Simulation summary

[r2SCAN+rVV10] AlAgSiSe4 [I-4, tetragonal]: lattice vibrational entropy at 50 K = 37.8 J/(mol K), lattice vibrational entropy at 100 K = 93.8 J/(mol K), lattice vibrational entropy at 200 K = 179.9 J/(mol K), lattice vibrational entropy at 298 K = 240.8 J/(mol K), lattice vibrational entropy at 600 K = 356.3 J/(mol K), lattice vibrational entropy at 1000 K = 444.5 J/(mol K)
[r2SCAN+U] alpha-sodium ferrite (NaFeO2): lattice vibrational entropy at 50 K = 2.0 J/(mol K), lattice vibrational entropy at 100 K = 12.8 J/(mol K), lattice vibrational entropy at 200 K = 45.2 J/(mol K), lattice vibrational entropy at 298 K = 74.4 J/(mol K), lattice vibrational entropy at 600 K = 136.0 J/(mol K), lattice vibrational entropy at 1000 K = 185.2 J/(mol K); vs measured: standard entropy = 88 J/(mol K) (trigonal, 298 K)
[DFT (r2SCAN)] lithium barium orthophosphate (LiBaPO4) [P31c, trigonal]: lattice vibrational entropy at 50 K = 14.7 J/(mol K), lattice vibrational entropy at 100 K = 44.1 J/(mol K), lattice vibrational entropy at 200 K = 97.3 J/(mol K), lattice vibrational entropy at 298 K = 140.0 J/(mol K), lattice vibrational entropy at 600 K = 236.6 J/(mol K), lattice vibrational entropy at 1000 K = 318.5 J/(mol K)
[DFT (r2SCAN)] Al4ZnO7 [C2/c, monoclinic]: lattice vibrational entropy at 50 K = 7 J/(mol K), lattice vibrational entropy at 100 K = 36 J/(mol K), lattice vibrational entropy at 200 K = 107 J/(mol K), lattice vibrational entropy at 298 K = 175 J/(mol K), lattice vibrational entropy at 600 K = 340 J/(mol K), lattice vibrational entropy at 1000 K = 481 J/(mol K)
[DFT (r2SCAN)] Ca5N2Se2 [C2/m]: lattice vibrational entropy at 50 K = 22.5 J/(mol K), lattice vibrational entropy at 100 K = 79.2 J/(mol K), lattice vibrational entropy at 200 K = 184.5 J/(mol K), lattice vibrational entropy at 298 K = 261.9 J/(mol K), lattice vibrational entropy at 600 K = 410.4 J/(mol K), lattice vibrational entropy at 1000 K = 522.9 J/(mol K)
[DFT (r2SCAN)] CZSiS (Cu2ZnSiS4) [Pmn21, orthorhombic]: lattice vibrational entropy at 50 K = 22.4 J/(mol K), lattice vibrational entropy at 100 K = 69.6 J/(mol K), lattice vibrational entropy at 200 K = 156.8 J/(mol K), lattice vibrational entropy at 298 K = 222.4 J/(mol K), lattice vibrational entropy at 600 K = 352.0 J/(mol K), lattice vibrational entropy at 1000 K = 452.0 J/(mol K)
[DFT (r2SCAN)] CaSrO2 [P4/mmm, tetragonal]: lattice vibrational entropy at 50 K = 4.8 J/(mol K), lattice vibrational entropy at 100 K = 24.4 J/(mol K), lattice vibrational entropy at 200 K = 66.4 J/(mol K), lattice vibrational entropy at 298 K = 99.6 J/(mol K), lattice vibrational entropy at 600 K = 164.4 J/(mol K), lattice vibrational entropy at 1000 K = 214.4 J/(mol K)
[DFT (r2SCAN)] SnCdYb [P-62m, hexagonal]: lattice vibrational entropy at 50 K = 28.2 J/(mol K), lattice vibrational entropy at 100 K = 66.9 J/(mol K), lattice vibrational entropy at 200 K = 114.3 J/(mol K), lattice vibrational entropy at 298 K = 143.4 J/(mol K), lattice vibrational entropy at 600 K = 195.3 J/(mol K), lattice vibrational entropy at 1000 K = 233.4 J/(mol K)
[DFT (r2SCAN)] Mg2(BO3)F [Pnma]: lattice vibrational entropy at 50 K = 2.1 J/(mol K), lattice vibrational entropy at 100 K = 15.4 J/(mol K), lattice vibrational entropy at 200 K = 58.1 J/(mol K), lattice vibrational entropy at 298 K = 98.7 J/(mol K), lattice vibrational entropy at 600 K = 193.9 J/(mol K), lattice vibrational entropy at 1000 K = 275.1 J/(mol K)
[DFT (r2SCAN)] Sr2CuGaO3S [P4/nmm]: lattice vibrational entropy at 50 K = 17.6 J/(mol K), lattice vibrational entropy at 100 K = 64.0 J/(mol K), lattice vibrational entropy at 200 K = 150.4 J/(mol K), lattice vibrational entropy at 298 K = 215.2 J/(mol K), lattice vibrational entropy at 600 K = 344.0 J/(mol K), lattice vibrational entropy at 1000 K = 443.2 J/(mol K)
[DFT (r2SCAN)] Cu2ZnSiSe4 [I-4]: lattice vibrational entropy at 50 K = 36.0 J/(mol K), lattice vibrational entropy at 100 K = 101.6 J/(mol K), lattice vibrational entropy at 200 K = 206.4 J/(mol K), lattice vibrational entropy at 298 K = 278.4 J/(mol K), lattice vibrational entropy at 600 K = 412.0 J/(mol K), lattice vibrational entropy at 1000 K = 512.8 J/(mol K)
[r2SCAN+rVV10] C16H6O10Ti2 [I4122, tetragonal]: lattice vibrational entropy at 50 K = 37 J/(mol K), lattice vibrational entropy at 100 K = 102 J/(mol K), lattice vibrational entropy at 200 K = 245 J/(mol K), lattice vibrational entropy at 298 K = 374 J/(mol K), lattice vibrational entropy at 600 K = 717 J/(mol K), lattice vibrational entropy at 1000 K = 1054 J/(mol K)
[r2SCAN+rVV10] P-aurous bromide (AuBr): lattice vibrational entropy at 50 K = 25.2 J/(mol K), lattice vibrational entropy at 100 K = 49.8 J/(mol K), lattice vibrational entropy at 200 K = 80.6 J/(mol K), lattice vibrational entropy at 298 K = 99.6 J/(mol K), lattice vibrational entropy at 600 K = 134.0 J/(mol K), lattice vibrational entropy at 1000 K = 159.4 J/(mol K)
[r2SCAN+rVV10] Ba4TeSeS2 [P2/m, monoclinic]: lattice vibrational entropy at 50 K = 56.8 J/(mol K), lattice vibrational entropy at 100 K = 148.8 J/(mol K), lattice vibrational entropy at 200 K = 271.2 J/(mol K), lattice vibrational entropy at 298 K = 348.0 J/(mol K), lattice vibrational entropy at 600 K = 485.6 J/(mol K), lattice vibrational entropy at 1000 K = 587.2 J/(mol K)
[DFT (r2SCAN)] Ni2LaSi2 [I4/mmm, tetragonal]: lattice vibrational entropy at 50 K = 12.5 J/(mol K), lattice vibrational entropy at 100 K = 46.5 J/(mol K), lattice vibrational entropy at 200 K = 107.0 J/(mol K), lattice vibrational entropy at 298 K = 151.0 J/(mol K), lattice vibrational entropy at 600 K = 234.0 J/(mol K), lattice vibrational entropy at 1000 K = 296.5 J/(mol K)
[r2SCAN+rVV10] KTl4I5 [Immm]: lattice vibrational entropy at 50 K = 193 J/(mol K), lattice vibrational entropy at 100 K = 345 J/(mol K), lattice vibrational entropy at 200 K = 513 J/(mol K), lattice vibrational entropy at 298 K = 611 J/(mol K), lattice vibrational entropy at 600 K = 785 J/(mol K), lattice vibrational entropy at 1000 K = 912 J/(mol K)
[r2SCAN+rVV10] In2SeS2 [I41md, tetragonal]: lattice vibrational entropy at 50 K = 38.0 J/(mol K), lattice vibrational entropy at 100 K = 79.0 J/(mol K), lattice vibrational entropy at 200 K = 142.5 J/(mol K), lattice vibrational entropy at 298 K = 187.0 J/(mol K), lattice vibrational entropy at 600 K = 270.5 J/(mol K), lattice vibrational entropy at 1000 K = 333.5 J/(mol K)
[r2SCAN+rVV10] GaSCl [Pmn21, orthorhombic]: lattice vibrational entropy at 50 K = 12.0 J/(mol K), lattice vibrational entropy at 100 K = 33.3 J/(mol K), lattice vibrational entropy at 200 K = 68.1 J/(mol K), lattice vibrational entropy at 298 K = 93.6 J/(mol K), lattice vibrational entropy at 600 K = 142.8 J/(mol K), lattice vibrational entropy at 1000 K = 180.3 J/(mol K)
[DFT (r2SCAN)] Tc2SrO8 [R-3, rhombohedral]: lattice vibrational entropy at 50 K = 36 J/(mol K), lattice vibrational entropy at 100 K = 97 J/(mol K), lattice vibrational entropy at 200 K = 197 J/(mol K), lattice vibrational entropy at 298 K = 272 J/(mol K), lattice vibrational entropy at 600 K = 430 J/(mol K), lattice vibrational entropy at 1000 K = 561 J/(mol K)
[DFT (r2SCAN)] gamma-BiB3O6 [P21/c]: lattice vibrational entropy at 50 K = 10 J/(mol K), lattice vibrational entropy at 100 K = 31 J/(mol K), lattice vibrational entropy at 200 K = 77 J/(mol K), lattice vibrational entropy at 298 K = 122 J/(mol K), lattice vibrational entropy at 600 K = 242 J/(mol K), lattice vibrational entropy at 1000 K = 353 J/(mol K)
[r2SCAN+U] V4Mn2Ba3O14F2 [C2/m, monoclinic]: lattice vibrational entropy at 50 K = 52 J/(mol K), lattice vibrational entropy at 100 K = 172 J/(mol K), lattice vibrational entropy at 200 K = 400 J/(mol K), lattice vibrational entropy at 298 K = 578 J/(mol K), lattice vibrational entropy at 600 K = 950 J/(mol K), lattice vibrational entropy at 1000 K = 1252 J/(mol K)
[r2SCAN+rVV10] InLuBa2Se5 [Cmc21, orthorhombic]: lattice vibrational entropy at 50 K = 61.2 J/(mol K), lattice vibrational entropy at 100 K = 159.3 J/(mol K), lattice vibrational entropy at 200 K = 294.3 J/(mol K), lattice vibrational entropy at 298 K = 379.8 J/(mol K), lattice vibrational entropy at 600 K = 534.6 J/(mol K), lattice vibrational entropy at 1000 K = 648.9 J/(mol K)
[r2SCAN+rVV10] PtK4As2 [R-3m, rhombohedral]: lattice vibrational entropy at 50 K = 63.0 J/(mol K), lattice vibrational entropy at 100 K = 146.3 J/(mol K), lattice vibrational entropy at 200 K = 253.4 J/(mol K), lattice vibrational entropy at 298 K = 320.6 J/(mol K), lattice vibrational entropy at 600 K = 441.0 J/(mol K), lattice vibrational entropy at 1000 K = 529.2 J/(mol K)
[r2SCAN+U] Ca2Fe2O5 [Pnma]: lattice vibrational entropy at 50 K = 9.0 J/(mol K), lattice vibrational entropy at 100 K = 39.6 J/(mol K), lattice vibrational entropy at 200 K = 116.1 J/(mol K), lattice vibrational entropy at 298 K = 180.9 J/(mol K), lattice vibrational entropy at 600 K = 319.5 J/(mol K), lattice vibrational entropy at 1000 K = 429.3 J/(mol K); vs measured: standard entropy = 189 J/(mol K) (298 K)